Calculated properties

With r2SCAN meta-GGA, we obtain for La2RuIr3P4 (P-4m2, #115) a N(EF) including spin-orbit coupling of 0.37 per eV per atom and a cohesive energy with SOC of 5.80 eV/atom.
With r2SCAN meta-GGA, we obtain for SrMg2CuAu4 (R-3m, #166) a N(EF) including spin-orbit coupling of 0.30 per eV per atom.
Calculations on Ba2Pd3Sn4Ge (P-4m2, #115) with r2SCAN meta-GGA yield a N(EF) including spin-orbit coupling of 0.46 per eV per atom.
Calculations on YPd4CuSn2 (R-3m, #166) with r2SCAN meta-GGA yield a N(EF) including spin-orbit coupling of 0.43 per eV per atom.